First-principles data

Formula  Space group  System  Functional  Thermopower at n = 10¹⁹ cm⁻³ and T = 600 K with a scattering rate proportional to the density of states [μV K⁻¹]  Thermoelectric power for 10¹⁹ holes/cm³ at 600 K in the DOS scattering model [μV K⁻¹]
ordered TlIn$_{1.5}$Ga$_{1.5}$Te$_{7}$  #82  temperature: 600, bands: hse06, doping: 19  Boltzmann transport with scattering in proportion to the density of states (r2SCAN's bands fitted to HSE06's, with spin-orbit coupling)  -261  434